With DFT-HSE06, we obtain for the tetragonal Al3 Cu2 Ni1 (110) surface (space group P4/mmm) (10.4 Å film) a calculated band gap of 0.00 eV.
With DFT-r2SCAN, we obtain for orthorhombic As2 Au1 Sm1 (space group Pnma) (remark: 4f levels left out) a calculated band gap of 0.00 eV.
With OFR2, we obtain for cubic Al1 Ga1 La1 Y1 (space group F-43m) a calculated band gap of 0.00 eV.
With DFT-r2SCAN, we obtain for tetragonal Cl3 K1 Mg1 (space group P4/mbm) a calculated band gap of 5.46 eV.
Calculations on RbPaF6 (space group Cmme) with r2SCAN+rVV10 yield a calculated band gap of 4.59 eV.
Calculations on rhombohedral Cr1 O2 (space group R3m) (on the lattice of MoO2) with HSE06+D3(BJ) yield a calculated band gap of 0.00 eV.
With DFT-r2SCAN, we obtain for YScIr (space group P-62m) a calculated band gap of 0.00 eV.
Calculations on orthorhombic Ca1 O3 Zr1 (space group Pbam) with DFT-r2SCAN yield a calculated band gap of 4.30 eV.
Calculations on the hexagonal H6 Hf1 K2 (10-10) surface (space group P-62m) (21.7 Å film) with DFT-r2SCAN yield a calculated band gap of 3.74 eV.
Calculations on triclinic As1 Br1 F6 Pd1 (space group P1) with DFT-HSE06 yield a calculated band gap of 1.40 eV.
Calculations on monoclinic Cu1 S2 Sb1 (space group Cc) with DFT-HSE06 yield a calculated band gap of 1.61 eV. In the lab, Cu1 S2 Sb1 (Pnma) shows an optical gap of 1.5 eV (surface oxidised to antimony oxide, optical measurements).
Calculations on tetragonal Co1 F6 Fe1 Ni1 (space group P42nm) with DFT-HSE06 yield a calculated band gap of 3.60 eV.
With DFT-HSE06, we obtain for monoclinic As2 In1 Na1 O7 (space group C2) a calculated band gap of 4.57 eV.
Calculations on triclinic Ag1 C2 O6 Pd1 (space group P-1) with DFT-HSE06 yield a calculated band gap of 1.82 eV.
With DFT-HSE06, we obtain for monoclinic K1 Mo3 O14 P2 (space group P21/m) a calculated band gap of 2.15 eV.
With B1WC, we obtain for Rb2NaRhF6 (space group Fm-3m) a calculated band gap of 4.04 eV.
Calculations on orthorhombic Ni2 Si4 Sr1 Y1 (space group Amm2) with DFT-r2SCAN yield a calculated band gap of 0.00 eV.
With PBE0-1/3, we obtain for Li2RaGeTe2Se2 (space group Fmm2) a calculated band gap of 3.01 eV.
Calculations on orthorhombic Ge2 Lu1 Mn2 Ru2 Sc1 Si2 (space group C222) (1 + 1 superlattice) with DFT-HSE06 yield a calculated band gap of 0.00 eV.
With DFT-HSE06, we obtain for trigonal Br1 Cu6 I5 (space group P3m1) a calculated band gap of 2.56 eV.
Calculations on monoclinic Au2 Ge1 Se4 V2 (space group P21/c) with DFT-HSE06 yield a calculated band gap of 0.00 eV.
With DFT-PBEsol, we obtain for trigonal ordered W0.25Mo0.75N (space group P-3m1) a calculated band gap of 0.00 eV.
Calculations on monoclinic P2 S1 Se3 Zr4 (space group Pm) (-2.25% uniaxial strain along [100]) with rVV10 yield a calculated band gap of 0.00 eV.
Calculations on hexagonal Ag1 Ca1 Sb1 (space group P63mc) with DFT-HSE06 yield a calculated band gap of 0.56 eV.
With DFT-r2SCAN, we obtain for cubic ordered Mg0.5Zn0.5Cu2 (space group F-43m) a calculated band gap of 0.00 eV.
With r2SCAN+rVV10, we obtain for Rb2CuCl4 (space group Cmce) a calculated band gap of 0.67 eV.
Calculations on monoclinic Hf1 Mg1 Na2 S4 (space group P2/m) with DFT-HSE06 yield a calculated band gap of 2.24 eV.
With DFT-r2SCAN, we obtain for orthorhombic Cu1 Ni1 O4 V1 (space group Cmcm) a calculated band gap of 1.37 eV.
Calculations on orthorhombic Au2 Ca1 Ga4 (space group Pnma) with DFT-r2SCAN yield a calculated band gap of 0.00 eV.
Calculations on cubic BaTiO3 (space group Pm-3m) with DFT-HSE06 yield a calculated band gap of 3.25 eV. In the lab, BaTiO3 (Pm-3m) shows a band gap of 3.41 eV (thermal gap from high-temperature equilibrium conductivity (above 600 C), conductivity minimum vs PO2).
Calculations on monoclinic Br6 Rb1 Sc1 Ti1 (space group C2/c) with r2SCAN+U+rVV10 yield a calculated band gap of 1.48 eV.
Calculations on monoclinic Au2 Cu4 Sr3 (space group C2/m) with DFT-r2SCAN yield a calculated band gap of 0.00 eV.